LDA predicts that the (11-20) facet of Al3CuNi [R3m] (film 6.9 angstroms in thickness) (remark: doubtful) has a N(E) within ~0.2 eV of E_F of 0.467 states/eV per atom.
HSE06 gives the (10-10) surface of HfNiAuAl [P-3m1] (7.3 Å film) a N(E) within ~0.2 eV of E_F of 0.503 states/eV per atom.